ordered Cd₀.₇₅Zn₀.₂₅Te (P-43m) by r2SCAN+rVV10 → specific heat at 300 K 0.214 J/(g K)
tetragonal Y₂Ge₂O₇ by DFT-r2SCAN → specific heat at 300 K 0.474 J/(g K)
ordered Ga₀.₅Al₀.₅N (P3m1) by DFT-r2SCAN → specific heat at 300 K 0.526 J/(g K)
scheelite-type LuVO4 (I41/a) by DFT-r2SCAN → specific heat at 300 K 0.385 J/(g K)
yttrium tantalum oxide (YTa₇O₁₉) (P-6c2) by DFT-r2SCAN → specific heat at 300 K 0.306 J/(g K)